Calculated properties

GGA-PBEsol predicts that Rb2ThSnS4 (P2/m) has a volume of 28.8 Å³/atom.
GGA-PBEsol gives monoclinic Sc6GeTe3Se2 (C2/m, No. 12) a theoretical bandgap of 0.00 eV.